Simulation summary

At the r2SCAN level, Ag2AlBS4 in I-4 shows a rms displacement along one axis (B, 0 K) of 6.0 pm, a rms displacement along one axis (B, 300 K) of 9.3 pm, a rms displacement along one axis (Al, 0 K) of 5.1 pm, a rms displacement along one axis (Al, 300 K) of 9.3 pm, a rms displacement along one axis (S, 0 K) of 5.0 pm and a rms displacement along one axis (S, 300 K) of 10.0 pm.
According to r2SCAN, CuPt-ordered In2AsP in R3m has a rms displacement along one axis (P, 0 K) of 5.0 pm, a rms displacement along one axis (P, 300 K) of 10.0 pm, a rms displacement along one axis (As, 0 K) of 4.2 pm, a rms displacement along one axis (As, 300 K) of 10.3 pm, a rms displacement along one axis (In, 0 K) of 4.1 pm and a rms displacement along one axis (In, 300 K) of 10.9 pm.
According to r2SCAN, Tm2MgSe4 in Fd-3m has a rms displacement along one axis (Mg, 0 K) of 5.9 pm, a rms displacement along one axis (Mg, 300 K) of 10.9 pm, a rms displacement along one axis (Se, 0 K) of 4.3 pm, a rms displacement along one axis (Se, 300 K) of 9.8 pm, a rms displacement along one axis (Tm, 0 K) of 3.6 pm and a rms displacement along one axis (Tm, 300 K) of 10.0 pm.